Calculated properties

| Compound | Space group | Case | Method | Remark | Result |
|---|---|---|---|---|---|
| HfFe2In | P4/mmm | - | r²SCAN | doubtful | VRH shear modulus G 34.13 GPa; VRH Young's modulus 92.50 GPa; C11 139.8 GPa; C12 113.0 GPa; C13 87.94 GPa; C33 117.5 GPa |
| YBiO2S | P3m1 | - | MACE-MPA-0+D3(BJ) (machine-learned potential) | - | VRH shear modulus G 54.38 GPa; VRH Young's modulus 141.0 GPa; C11 172.3 GPa; C12 84.71 GPa; C13 87.08 GPa; C33 175.2 GPa |
| Ti3NbN | Pm-3m | - | PET-OMat-S (machine-learned potential) | - | VRH shear modulus G 66.69 GPa; VRH Young's modulus 176.5 GPa; C11 240.5 GPa; C12 129.1 GPa; C44 75.23 GPa; ν (Hill average) 0.323 |
| ordered FeAl1.5Ga0.5 | C2, no. 5 | at the lattice parameters of Ru2Al3Ga | PET-OMat-S (machine-learned potential) | - | VRH shear modulus G 45.10 GPa; VRH Young's modulus 111.7 GPa; ν (Hill average) 0.238; longitudinal acoustic velocity (polycrystalline average) 5.055 km/s; S-wave velocity of the polycrystalline material 2.964 km/s; Debye temperature ΘD from the average sound velocity 404.5 K |
| Ga6N4PAs | P3m1, no. 156 | - | PET-OMAD-S (machine-learned potential) | - | VRH shear modulus G 59.47 GPa; VRH Young's modulus 153.2 GPa; C11 187.0 GPa; C12 83.59 GPa; C13 75.33 GPa; C33 250.4 GPa |
| HfTaMo2 | Fm-3m, no. 225 | - | SevenNet-0 (machine-learned potential) | - | VRH shear modulus G 15.70 GPa; VRH Young's modulus 45.85 GPa; C11 244.8 GPa; C12 163.6 GPa; C44 7.26 GPa; ν (Hill average) 0.460 |
| TiVC2 | P63/mmc, no. 194 | - | SevenNet-l3i5 (machine-learned potential) | - | VRH shear modulus G 127.6 GPa; VRH Young's modulus 332.6 GPa; C11 474.4 GPa; C12 213.6 GPa; C13 191.7 GPa; C33 408.5 GPa |
| caesium nitrate (CsNO3) | R3m, no. 160 | - | MACE-MPA-0 (machine-learned potential) | - | VRH shear modulus G 4.33 GPa; VRH Young's modulus 11.85 GPa; C11 24.94 GPa; C12 12.65 GPa; C13 12.64 GPa; C33 15.63 GPa |
| Ti4W | P21/m, no. 11 | - | EAM (force field) | - | VRH shear modulus G 48.77 GPa; VRH Young's modulus 130.9 GPa; ν (Hill average) 0.342; longitudinal acoustic velocity (polycrystalline average) 5.325 km/s; S-wave velocity of the polycrystalline material 2.611 km/s; Debye temperature ΘD from the average sound velocity 336.8 K |
| Hf4NbMoC4N2 | C2 | - | PET-MAD-S 1.6 (machine-learned potential) | - | VRH shear modulus G 144.5 GPa; VRH Young's modulus 363.9 GPa; frequency of the highest optical mode at Γ in the computed cell 698.4 1/cm; mixing enthalpy with respect to Amm2 Hf4NbMoN6 and Amm2 Hf4NbMoC6 -14.41 meV per atom; ν (Hill average) 0.260; longitudinal acoustic velocity (polycrystalline average) 6.159 km/s |
| langasite-type Sr3Al3Si2NbO14 | - | - | PBEsol | - | VRH shear modulus G 51.65 GPa; VRH Young's modulus 132.6 GPa; C11 152.6 GPa; C12 64.02 GPa; C13 73.58 GPa |
| Ti4NO | P2/m, no. 10 | - | MACE-MPA-0 (machine-learned potential) | - | VRH shear modulus G 88.73 GPa; VRH Young's modulus 230.8 GPa; ν (Hill average) 0.300; longitudinal acoustic velocity (polycrystalline average) 7.887 km/s; S-wave velocity of the polycrystalline material 4.214 km/s; Debye temperature ΘD from the average sound velocity 607.6 K |
| half-Heusler ThRhSb | - | - | MACE-MPA-0 (machine-learned potential) | - | VRH shear modulus G 46.85 GPa; VRH Young's modulus 124.8 GPa; C11 202.7 GPa; C12 84.57 GPa; C44 40.10 GPa; ν (Hill average) 0.332 |
| FrLiHgS2 | I-4m2 | - | PET-MAD-S 1.6+D3(BJ) (machine-learned potential) | - | VRH shear modulus G 19.01 GPa; VRH Young's modulus 46.44 GPa; C11 59.34 GPa; C12 7.93 GPa; C13 15.49 GPa; C33 53.50 GPa |
| MgCu2GeTeSe3 | Cm, no. 8 | - | PET-OMAD-S (machine-learned potential) | - | VRH shear modulus G 20.33 GPa; VRH Young's modulus 54.56 GPa; frequency of the highest optical mode at Γ in the computed cell 278.1 1/cm; mixing enthalpy with respect to I-42m MgCu2GeSe4 and I-42m MgCu2GeTe4 6.846 meV per atom; ν (Hill average) 0.342; longitudinal acoustic velocity (polycrystalline average) 4.042 km/s |
| MgZn2F6 | P-31m | - | SevenNet-l3i5+D3(BJ) (machine-learned potential) | - | VRH shear modulus G 39.78 GPa; VRH Young's modulus 104.6 GPa; C11 154.7 GPa; C12 79.48 GPa; C13 72.60 GPa; C33 107.3 GPa |
| VMnGa | I4mm | - | MACE-MPA-0 (machine-learned potential) | - | VRH shear modulus G 83.35 GPa; VRH Young's modulus 210.1 GPa; C11 231.3 GPa; C12 107.0 GPa; C13 100.9 GPa; C33 233.2 GPa |
| BiSbTe2Br2 | Pm, no. 6 | - | MACE-MPA-0+D3(BJ) (machine-learned potential) | - | VRH shear modulus G 11.47 GPa; VRH Young's modulus 29.63 GPa; ν (Hill average) 0.292 |
| PbZrO3 | R-3 | - | r²SCAN | - | VRH shear modulus G 23.79 GPa; VRH Young's modulus 59.10 GPa; C11 164.3 GPa; C12 67.43 GPa; C13 20.42 GPa |
| HfZr7C4As | R3m | - | MACE-MPA-0 (machine-learned potential) | - | VRH shear modulus G 55.79 GPa; VRH Young's modulus 142.9 GPa; C11 243.5 GPa; C12 79.81 GPa; C13 62.17 GPa; C33 132.1 GPa |
| ordered AlP0.25As0.75 | Amm2, no. 38 | - | GFN1-xTB (tight binding) | - | VRH shear modulus G 30.39 GPa; VRH Young's modulus 79.45 GPa; ν (Hill average) 0.307; Vickers hardness (empirical model) 4.590 GPa; longitudinal acoustic velocity (polycrystalline average) 5.580 km/s; S-wave velocity of the polycrystalline material 2.945 km/s |
| BaRhSbO6 | P312 | - | PBEsol | - | VRH shear modulus G 36.03 GPa; VRH Young's modulus 95.71 GPa; C11 187.4 GPa; C12 101.6 GPa |
| BaRaCaSO6 | F-43m, no. 216 | - | PET-MAD-S 1.6 (machine-learned potential) | - | VRH shear modulus G 84.38 GPa; VRH Young's modulus 207.5 GPa; C11 229.5 GPa; C12 77.29 GPa; C44 90.39 GPa; ν (Hill average) 0.230 |
| BaCa3Zn2 | P4mm | - | PBEsol | - | VRH shear modulus G 15.53 GPa; VRH Young's modulus 38.17 GPa; C11 44.78 GPa; C12 12.92 GPa; C13 14.66 GPa; C33 37.70 GPa |